Simulation summary

r²SCAN predicts that Rh₃SrSi₂ (space group P6/mmm) has a plasma frequency of 4.86 eV, a rms Fermi velocity of 6.97 ×10⁵ m/s, a resistivity times mean free path of 15.9 ×10⁻¹⁶ Ω m², a lowest plasma frequency of 2.82 eV, a highest plasma frequency of 7.41 eV and a resistivity times mean free path along best axis of 7.41 ×10⁻¹⁶ Ω m².
HSE06 + spin-orbit coupling gives a Zn₀.₅Hg₀.₅Se/Al₀.₃₁₂₅In₀.₆₈₇₅P heterostructure grown on InP(110) (remark: this method failed a lab check: barrier for electrons) an electron barrier from the first layer into the second of 0.861 eV.
r²SCAN predicts that PdPbRb₂F₆ (space group Fm3̄m) has a mean spins with what they induce (Pd) of 2 μB.
GGA-PBEsol gives HfLu₂SrO₆ (space group R3̄) a calculated band gap of 3.95 eV.